DFT results

ZrCl3 [C2/m] | r²SCAN+rVV10 and r²SCAN | electron Frohlich coupling 2.67 | electron polaron binding 90 meV | electron polaron mass 7.2 m_e | hole Frohlich coupling 2.85 | hole polaron binding 97 meV | hole polaron mass 5.7 m_e
Sn3TeS8 [R-3m] | r²SCAN+rVV10 and r²SCAN | electron Frohlich coupling 1.08 | electron polaron binding 33 meV | electron polaron mass 0.52 m_e | mean longitudinal polar phonon 31 meV
Na2SnTeO6 [P-31c] | r2SCAN | electron Frohlich coupling 2.14 | electron polaron binding 127 meV | electron polaron mass 0.65 m_e | hole Frohlich coupling 11.0 | mean longitudinal polar phonon 58 meV
SrAgBiSe3 [P21/m] | r²SCAN+rVV10 and r²SCAN | electron Frohlich coupling 1.33 | electron polaron binding 27 meV | electron polaron mass 0.42 m_e | hole Frohlich coupling 2.96 | hole polaron binding 62 meV
SrGa2O4 (strontium gallate) [P21/c] | r2SCAN | electron Frohlich coupling 2.45 | electron polaron binding 117 meV | electron polaron mass 0.60 m_e | mean longitudinal polar phonon 46 meV
Ba2Sc2O5 [C2/c] | r2SCAN | electron Frohlich coupling 2.99 | electron polaron binding 156 meV | electron polaron mass 1.3 m_e | hole Frohlich coupling 6.65 | mean longitudinal polar phonon 50 meV
KH [Fm-3m] | r2SCAN | electron Frohlich coupling 2.17 | electron polaron binding 221 meV | electron polaron mass 0.84 m_e | hole Frohlich coupling 4.66 | hole polaron binding 494 meV | mean longitudinal polar phonon 99 meV
ordered AgInTe1.5Se0.5 [C2] | r²SCAN+rVV10 and r²SCAN | electron Frohlich coupling 0.146 | electron polaron binding 3.0 meV | electron polaron mass 0.063 m_e | hole Frohlich coupling 0.310 | hole polaron binding 6.5 meV | mean longitudinal polar phonon 21 meV